Simulation summary

When Au2SiTe3 (space group Cc, No. 9) is calculated with HSE06, the total spin moment is 0.00 μB/formula unit.

We ran PBEsol on RhPdAg4 (space group Pmmm, No. 47) (remark: another spin order may be lower) and found that its total spin moment is 0.57 μB/formula unit.

When KRbCo4Se4 (space group Cmmm, No. 65) is calculated with PBEsol (remark: another spin order may be lower), the total spin moment is 3.42 μB/formula unit.

When ScNbFeSi2 (space group C2/m, No. 12) is calculated with r2SCAN, the total spin moment is 0.00 μB/formula unit.